DFT results

Task: estimate the MACE-MPA-0 (machine-learned potential) result for Ni₆GeSi₂ [P6̄2m].
Answer: unit cell volume 101.8 Å³, number of atoms in the cell 9 and volume per atom 11.31 Å³

Task: estimate the HSE result for Fr₃Y₂LuS₆ [C2/m].
Answer: unit cell volume 707.0 Å³ and number of atoms in the cell 24